Simulation summary

rhombohedral Ce2ON [R-3m] was studied in r²SCAN, where its energy above the hull (EAH) equals 0.0 meV per atom, its cohesive energy equals 6.34 eV atom⁻¹, its density of states at the Fermi level equals 0.71 per eV per atom, its bare linear specific-heat coefficient γ_b equals 6.72 mJ/(mol K²) and its crystal density equals 7.97 g/cc.

Within r²SCAN, tetragonal La5Ag4Al [P4/mmm] is found to have an energy above the hull (EAH) of 20 meV per atom, a cohesive energy of 3.76 eV atom⁻¹, a density of states at the Fermi level of 0.69 per eV per atom, a bare linear specific-heat coefficient γ_b of 16.2 mJ/(mol K²) and a crystal density of 6.89 g/cc.

PdPtGe [P63mc] was studied in r²SCAN, where its energy above the hull (EAH) equals 23 meV per atom, its cohesive energy equals 5.03 eV atom⁻¹, its density of states at the Fermi level equals 0.32 per eV per atom, its bare linear specific-heat coefficient γ_b equals 2.25 mJ/(mol K²), its crystal density equals 12.95 g/cc and its energy of formation including the spin-orbit interaction equals -0.450 eV atom⁻¹.

tetragonal FeRh12Ir3 [P4/mmm] was studied in r²SCAN, where its energy above the hull (EAH) equals 20 meV per atom, its cohesive energy equals 5.74 eV atom⁻¹, its density of states at the Fermi level equals 1.02 per eV per atom, its bare linear specific-heat coefficient γ_b equals 38.6 mJ/(mol K²), its crystal density equals 14.11 g/cc and its energy of formation including the spin-orbit interaction equals -0.038 eV atom⁻¹.

Within r²SCAN, tetragonal LaRuIrB2 [I-4m2] is found to have an energy above the hull (EAH) of 36 meV per atom, a cohesive energy of 6.63 eV atom⁻¹, a density of states at the Fermi level of 0.21 per eV per atom, a bare linear specific-heat coefficient γ_b of 2.45 mJ/(mol K²), a crystal density of 9.53 g/cc and an energy of formation including the spin-orbit interaction of -0.681 eV atom⁻¹.

super-Cmcm indium antimonide (InSb) was studied in r2SCAN+rVV10, where its energy above the hull (EAH) equals 136 meV per atom, its cohesive energy equals 2.79 eV atom⁻¹, its density of states at the Fermi level equals 0.32 per eV per atom, its bare linear specific-heat coefficient γ_b equals 1.52 mJ/(mol K²), its crystal density equals 7.04 g/cc and its energy of formation including the spin-orbit interaction equals -0.066 eV atom⁻¹. In experiments on InSb (F-43m), the formation enthalpy is -30.5 kJ/mol (298.15 K). In experiments on InSb (cubic -43m, F-43m), the density is 5770 kg/m³, or 5.77 g/cm³. In experiments on InSb (zincblende, F-43m), the cohesive energy is 128 kcal/mol.

Within r²SCAN, tetragonal Y2CuAg [P4/mmm] is found to have an energy above the hull (EAH) of 29 meV per atom, a cohesive energy of 4.00 eV atom⁻¹, a density of states at the Fermi level of 0.56 per eV per atom, a bare linear specific-heat coefficient γ_b of 5.24 mJ/(mol K²) and a crystal density of 6.47 g/cc.

orthorhombic BaInGa2Ge [Imm2] was studied in r²SCAN, where its energy above the hull (EAH) equals 71 meV per atom, its cohesive energy equals 3.23 eV atom⁻¹, its density of states at the Fermi level equals 0.23 per eV per atom, its bare linear specific-heat coefficient γ_b equals 2.70 mJ/(mol K²) and its crystal density equals 6.25 g/cc.

orthorhombic Ta2Nb10Sn3As [Pmmm] was studied in r²SCAN, where its energy above the hull (EAH) equals 41 meV per atom, its cohesive energy equals 6.05 eV atom⁻¹, its density of states at the Fermi level equals 1.15 per eV per atom, its bare linear specific-heat coefficient γ_b equals 43.5 mJ/(mol K²), its crystal density equals 9.82 g/cc and its energy of formation including the spin-orbit interaction equals -0.244 eV atom⁻¹.

monoclinic Ba8CuN2 [C2/m] was studied in r2SCAN+rVV10, where its energy above the hull (EAH) equals 65 meV per atom, its cohesive energy equals 3.15 eV atom⁻¹, its density of states at the Fermi level equals 0.61 per eV per atom, its bare linear specific-heat coefficient γ_b equals 15.9 mJ/(mol K²) and its crystal density equals 3.54 g/cc.

orthorhombic Ba3AgGa4 [Pmmn] was studied in r²SCAN, where its energy above the hull (EAH) equals 80 meV per atom, its cohesive energy equals 2.96 eV atom⁻¹, its density of states at the Fermi level equals 0.33 per eV per atom, its bare linear specific-heat coefficient γ_b equals 6.16 mJ/(mol K²) and its crystal density equals 5.46 g/cc.

Within r²SCAN, tetragonal Sr2Cu3AgP4 [P-4m2] is found to have an energy above the hull (EAH) of 81 meV per atom, a cohesive energy of 3.75 eV atom⁻¹, a density of states at the Fermi level of 0.38 per eV per atom, a bare linear specific-heat coefficient γ_b of 9.1 mJ/(mol K²) and a crystal density of 5.63 g/cc.

rhombohedral BaPdPt2Ga4 [R-3m] was studied in r²SCAN, where its energy above the hull (EAH) equals 86 meV per atom, its cohesive energy equals 4.31 eV atom⁻¹, its density of states at the Fermi level equals 0.27 per eV per atom, its bare linear specific-heat coefficient γ_b equals 5.04 mJ/(mol K²), its crystal density equals 9.67 g/cc and its energy of formation including the spin-orbit interaction equals -0.681 eV atom⁻¹.

cubic Y12InGa6 [Im-3] was studied in r²SCAN, where its energy above the hull (EAH) equals 107 meV per atom, its cohesive energy equals 4.13 eV atom⁻¹, its density of states at the Fermi level equals 0.67 per eV per atom, its bare linear specific-heat coefficient γ_b equals 29.8 mJ/(mol K²) and its crystal density equals 5.14 g/cc.

hexagonal Y2MgRu3 [P6_3/mmc] was studied in r²SCAN, where its energy above the hull (EAH) equals 54 meV per atom, its cohesive energy equals 5.03 eV atom⁻¹, its density of states at the Fermi level equals 0.79 per eV per atom, its bare linear specific-heat coefficient γ_b equals 11.10 mJ/(mol K²) and its crystal density equals 7.49 g/cc.

Within r²SCAN, monoclinic Nb6Ru5Ir [Cm] is found to have an energy above the hull (EAH) of 0.0 meV per atom, a cohesive energy of 6.80 eV atom⁻¹, a density of states at the Fermi level of 0.51 per eV per atom, a bare linear specific-heat coefficient γ_b of 14.5 mJ/(mol K²), a crystal density of 10.98 g/cc and an energy of formation including the spin-orbit interaction of -0.365 eV atom⁻¹.

Within r²SCAN, monoclinic WRh4Ir2 [C2/m] is found to have an energy above the hull (EAH) of 36 meV per atom, a cohesive energy of 6.45 eV atom⁻¹, a density of states at the Fermi level of 0.89 per eV per atom, a bare linear specific-heat coefficient γ_b of 14.63 mJ/(mol K²), a crystal density of 16.46 g/cc and an energy of formation including the spin-orbit interaction of -0.170 eV atom⁻¹.

Within r²SCAN, NiPdPtGa [Pmmm] is found to have an energy above the hull (EAH) of 59 meV per atom, a cohesive energy of 4.74 eV atom⁻¹, a density of states at the Fermi level of 0.56 per eV per atom, a bare linear specific-heat coefficient γ_b of 5.28 mJ/(mol K²), a crystal density of 13.08 g/cc and an energy of formation including the spin-orbit interaction of -0.410 eV atom⁻¹.

Within r²SCAN, tetragonal Ca2Pd3PtSn4 [P-4m2] is found to have an energy above the hull (EAH) of 39 meV per atom, a cohesive energy of 4.23 eV atom⁻¹, a density of states at the Fermi level of 0.41 per eV per atom, a bare linear specific-heat coefficient γ_b of 9.8 mJ/(mol K²), a crystal density of 7.96 g/cc and an energy of formation including the spin-orbit interaction of -0.704 eV atom⁻¹.

tetragonal Ca2Rh5InSi2 [P4/mbm] was studied in r²SCAN, where its energy above the hull (EAH) equals 0.0 meV per atom, its cohesive energy equals 5.16 eV atom⁻¹, its density of states at the Fermi level equals 0.35 per eV per atom, its bare linear specific-heat coefficient γ_b equals 8.2 mJ/(mol K²) and its crystal density equals 7.69 g/cc.

Within r²SCAN, orthorhombic Ta3Ga [Cmcm] is found to have an energy above the hull (EAH) of 49 meV per atom, a cohesive energy of 6.86 eV atom⁻¹, a density of states at the Fermi level of 0.39 per eV per atom, a bare linear specific-heat coefficient γ_b of 3.64 mJ/(mol K²), a crystal density of 14.87 g/cc and an energy of formation including the spin-orbit interaction of -0.190 eV atom⁻¹.

tetragonal ZrNi6Ga [P4/mmm] was studied in r²SCAN, where its energy above the hull (EAH) equals 8 meV per atom, its cohesive energy equals 4.91 eV atom⁻¹, its density of states at the Fermi level equals 0.53 per eV per atom, its bare linear specific-heat coefficient γ_b equals 10.00 mJ/(mol K²) and its crystal density equals 8.93 g/cc.

Within r²SCAN, monoclinic Ni2Cu5Zn5 [C2/m] is found to have an energy above the hull (EAH) of 35 meV per atom, a cohesive energy of 3.12 eV atom⁻¹, a density of states at the Fermi level of 0.39 per eV per atom, a bare linear specific-heat coefficient γ_b of 10.9 mJ/(mol K²) and a crystal density of 8.77 g/cc.

Within r²SCAN, tetragonal Sc3MnPt4 [P4/mmm] is found to have an energy above the hull (EAH) of 30 meV per atom, a cohesive energy of 5.91 eV atom⁻¹, a density of states at the Fermi level of 0.50 per eV per atom, a bare linear specific-heat coefficient γ_b of 9.36 mJ/(mol K²), a crystal density of 11.81 g/cc and an energy of formation including the spin-orbit interaction of -1.126 eV atom⁻¹.